First-principles data

crystal, symmetry, case, experimental value, method, result
As4 Nb2 Sr3, Pmn21, -, -, "PET-MAD, harmonic, on a structure that the potential relaxed and DFT didn't", MLIP ratio of the top to the bottom of the first phonon gap (1 if gapless) 1.03; MLIP zero-point energy E_ZPE 26.0 meV per atom; vibrational entropy at 298 K by a learned potential 343.8 J/(mol K)
Ag1 Rh1 S4 Sn1, Imma, -, -, r2SCAN meta-GGA, vibrational contribution to the entropy at 50 K 21.0 J/(mol K); vibrational contribution to the entropy at 100 K 63.0 J/(mol K); vibrational contribution to the entropy at 200 K 142.1 J/(mol K); vibrational contribution to the entropy at 298 K 201.6 J/(mol K); vibrational contribution to the entropy at 600 K 316.4 J/(mol K); vibrational contribution to the entropy at 1000 K 403.9 J/(mol K)
K3AuSe2, R-3c, -, -, r²SCAN+rVV10, vibrational contribution to the entropy at 50 K 51.0 J/(mol K); vibrational contribution to the entropy at 100 K 120.6 J/(mol K); vibrational contribution to the entropy at 200 K 212.4 J/(mol K); vibrational contribution to the entropy at 298 K 269.4 J/(mol K); vibrational contribution to the entropy at 600 K 372.6 J/(mol K); vibrational contribution to the entropy at 1000 K 448.8 J/(mol K)
Ni3 Si5 Y2, Ibam, -, -, r2SCAN meta-GGA, energy above the convex hull 0.0 meV per atom; atomisation energy per atom 5.36 eV/atom; D(EF) 0.25 per eV per atom; Sommerfeld constant without mass enhancement 5.8 mJ/(mol K²); crystallographic density Dx 5.52 g/cm³
Co2 W1, Immm, -, -, PBEsol+DMFT, linear specific heat coefficient γ 15.540 mJ/(mol K²)
Er1 Na1 Se2, R-3m, -, -, r2SCAN meta-GGA, vibrational contribution to the entropy at 50 K 18.8 J/(mol K); vibrational contribution to the entropy at 100 K 58.4 J/(mol K); vibrational contribution to the entropy at 200 K 116.8 J/(mol K); vibrational contribution to the entropy at 298 K 154.8 J/(mol K); vibrational contribution to the entropy at 600 K 223.2 J/(mol K); vibrational contribution to the entropy at 1000 K 274.0 J/(mol K)
Hf1 Ni1 Zn2, Cmcm, -, -, r2SCAN meta-GGA, energy above the convex hull 64 meV per atom; atomisation energy per atom 3.78 eV/atom; D(EF) 0.40 per eV per atom; Sommerfeld constant without mass enhancement 3.76 mJ/(mol K²); crystallographic density Dx 10.2 g/cm³; formation energy with SOC -0.296 eV/atom
Al1 Cu1 Ni1 Ti1, F-43m, -, -, PET-OMAD-S (machine-learned potential), min. optical phonon freq. at Γ (imag. as negative) 123.4 cm-1; directionally averaged linear coefficient of thermal expansion (CTE) at 300 K 12.98 ×10⁻⁶ K⁻¹; thermodynamic Grüneisen parameter γth at 300 K 1.950; constant-pressure heat capacity (Cp) at 300 K 93.68 J/(mol K); 298.15 K entropy 120.32 J/(mol K)
La1 Mo1 O6 Sr2, P21/c, -, -, r²SCAN+U, heat capacity Cv at 50 K 46 J/(mol K); heat capacity Cv at 100 K 107 J/(mol K); heat capacity Cv at 200 K 177 J/(mol K); heat capacity Cv at 298 K 209 J/(mol K); heat capacity Cv at 600 K 237 J/(mol K); heat capacity Cv at 1000 K 245 J/(mol K)
LiHF2, R-3m, -, heat capacity 16.77 cal/(mol K) (298 K), r2SCAN meta-GGA, heat capacity Cv at 50 K 8.0 J/(mol K); heat capacity Cv at 100 K 28.4 J/(mol K); heat capacity Cv at 200 K 52.4 J/(mol K); heat capacity Cv at 298 K 64.0 J/(mol K); heat capacity Cv at 600 K 82.4 J/(mol K); heat capacity Cv at 1000 K 92.0 J/(mol K)
Cr1 Ga1, Cmcm, -, -, PBEsol+DMFT, linear specific heat coefficient γ 16.920 mJ/(mol K²)
Sc1 Y1 Zn2, P4/mmm, -, -, r2SCAN meta-GGA, energy above the convex hull 4 meV per atom; atomisation energy per atom 3.16 eV/atom; D(EF) 0.79 per eV per atom; Sommerfeld constant without mass enhancement 7.44 mJ/(mol K²); crystallographic density Dx 5.37 g/cm³
La2YCoSn, P4/mmm, -, -, r2SCAN meta-GGA, energy above the convex hull 58 meV per atom; atomisation energy per atom 4.44 eV/atom; D(EF) 0.51 per eV per atom; Sommerfeld constant without mass enhancement 6.05 mJ/(mol K²); crystallographic density Dx 6.39 g/cm³; formation energy with SOC -0.443 eV/atom
As1 Ge1 Rh2, Pmc21, -, -, r2SCAN meta-GGA, energy above the convex hull 0.0 meV per atom; atomisation energy per atom 5.01 eV/atom; D(EF) 0.16 per eV per atom; Sommerfeld constant without mass enhancement 1.56 mJ/(mol K²); crystallographic density Dx 9.57 g/cm³
Fe1 Ni1 Pt2, Pmmm, -, "Fe1 Ni1 Pt2 (ferronickelplatinum, P4/mmm): density 15.39 g/cm³", r2SCAN meta-GGA, energy above the convex hull 38 meV per atom; atomisation energy per atom 5.44 eV/atom; D(EF) 0.72 per eV per atom; Sommerfeld constant without mass enhancement 6.80 mJ/(mol K²); crystallographic density Dx 15.48 g/cm³; formation energy with SOC -0.253 eV/atom
Zr4ZnC3, P63/mmc, -, -, r2SCAN meta-GGA, energy above the convex hull 51 meV per atom; atomisation energy per atom 6.70 eV/atom; D(EF) 0.32 per eV per atom; Sommerfeld constant without mass enhancement 6.00 mJ/(mol K²); crystallographic density Dx 6.40 g/cm³
Ge2 Ni1 Si2 Zr3, Pmm2, -, -, PBEsol+DMFT, linear specific heat coefficient γ 6.680 mJ/(mol K²)
Al4 C11 Nb4 Si4, R-3m, -, -, "a learned potential, harmonic, on a structure that the potential relaxed and DFT didn't", MLIP ratio of the top to the bottom of the first phonon gap (1 if gapless) 1; MLIP zero-point energy E_ZPE 91.6 meV per atom; vibrational entropy at 298 K by a learned potential 288 J/(mol K)
C2 Fe1 P2 Ru3 Sc2, Cm, -, -, PBEsol+DMFT, linear specific heat coefficient γ 10.35 mJ/(mol K²)
La5 Ni2 Zn1, I4/mcm, -, -, r2SCAN meta-GGA, energy above the convex hull 28 meV per atom; atomisation energy per atom 4.02 eV/atom; D(EF) 0.91 per eV per atom; Sommerfeld constant without mass enhancement 17.04 mJ/(mol K²); crystallographic density Dx 6.75 g/cm³
Ag13 Pd3, Amm2, -, -, r2SCAN meta-GGA, energy above the convex hull 5 meV per atom; atomisation energy per atom 3.15 eV/atom; D(EF) 0.27 per eV per atom; Sommerfeld constant without mass enhancement 10.1 mJ/(mol K²); crystallographic density Dx 10.67 g/cm³
Ag5 Sr4 Zn2, P2/m, -, -, r2SCAN meta-GGA, energy above the convex hull 52 meV per atom; atomisation energy per atom 2.45 eV/atom; D(EF) 0.47 per eV per atom; Sommerfeld constant without mass enhancement 12.2 mJ/(mol K²); crystallographic density Dx 5.73 g/cm³
Pb1 Sn1, P4/mmm, -, -, DFT (PBEsol), constant-pressure heat capacity (Cp) at 300 K 53.08 J/(mol K); 298.15 K entropy 120.40 J/(mol K)
Mo5 V3, Cmmm, -, -, PBEsol+DMFT, linear specific heat coefficient γ 13.208 mJ/(mol K²)
Ca2 Cl1 N2, C2/c, -, -, r2SCAN meta-GGA, energy above the convex hull 66 meV per atom; atomisation energy per atom 4.41 eV/atom; D(EF) 0.25 per eV per atom; Sommerfeld constant without mass enhancement 2.95 mJ/(mol K²); crystallographic density Dx 2.82 g/cm³
Al2 La1 Pt1 Rh1(100) slab, P4/nmm, t_film = 8.7 Å, -, PBEsol+DMFT, linear specific heat coefficient γ 9.220 mJ/(mol K²)
Mg2Co5NiB2, P4/mbm, -, -, r2SCAN meta-GGA, energy above the convex hull 126 meV per atom; atomisation energy per atom 4.45 eV/atom; D(EF) 0.55 per eV per atom; Sommerfeld constant without mass enhancement 13.0 mJ/(mol K²); crystallographic density Dx 6.67 g/cm³
Bi2 Ni1, C2/m, -, -, r²SCAN+rVV10, vibrational contribution to the entropy at 50 K 28.8 J/(mol K); vibrational contribution to the entropy at 100 K 65.4 J/(mol K); vibrational contribution to the entropy at 200 K 112.2 J/(mol K); vibrational contribution to the entropy at 298 K 141.0 J/(mol K); vibrational contribution to the entropy at 600 K 192.6 J/(mol K); vibrational contribution to the entropy at 1000 K 230.7 J/(mol K)
CsICl2, R-3m, -, -, r²SCAN+rVV10, vibrational contribution to the entropy at 50 K 43.2 J/(mol K); vibrational contribution to the entropy at 100 K 91.2 J/(mol K); vibrational contribution to the entropy at 200 K 152.0 J/(mol K); vibrational contribution to the entropy at 298 K 190.4 J/(mol K); vibrational contribution to the entropy at 600 K 258.8 J/(mol K); vibrational contribution to the entropy at 1000 K 309.6 J/(mol K)
CaZn, Cmcm, -, -, r2SCAN meta-GGA, heat capacity Cv at 50 K 20.8 J/(mol K); heat capacity Cv at 100 K 38.4 J/(mol K); heat capacity Cv at 200 K 46.6 J/(mol K); heat capacity Cv at 298 K 48.4 J/(mol K); heat capacity Cv at 600 K 49.4 J/(mol K); heat capacity Cv at 1000 K 49.8 J/(mol K)
C3 Mo2 Ta2, C2/m, -, -, r2SCAN meta-GGA, heat capacity Cv at 50 K 25.2 J/(mol K); heat capacity Cv at 100 K 65.1 J/(mol K); heat capacity Cv at 200 K 105.0 J/(mol K); heat capacity Cv at 298 K 130.2 J/(mol K); heat capacity Cv at 600 K 160.3 J/(mol K); heat capacity Cv at 1000 K 169.4 J/(mol K)
Al1 Pt2 Zn1, P4/mmm, -, -, r2SCAN meta-GGA, energy above the convex hull 40 meV per atom; atomisation energy per atom 4.94 eV/atom; D(EF) 0.21 per eV per atom; Sommerfeld constant without mass enhancement 1.96 mJ/(mol K²); crystallographic density Dx 14.09 g/cm³; formation energy with SOC -0.806 eV/atom